DFT results

the bands' velocities (r²SCAN, with PBEsol's spin-orbit correction) predicts that Ti2TaC in C2/m has a plasma frequency (r2SCAN, with any SOC correction) of 3.68 eV.
the bands' velocities (r²SCAN, with PBEsol's spin-orbit correction) predicts that intermetallic TiW3 in No. 71 has a plasma frequency (r2SCAN, with any SOC correction) of 5.25 eV.